Ba2V3MoAs4 (space group #129), double counting: fixed, bands: pbesol, kelvin: 600 by PBEsol+DMFT at 600 K with a fixed double counting → proportion of states on the magnetic ions at the poorer edge of the DMFT band gap, defined as 0 if the gap is absent or set by a broad band 0.00 %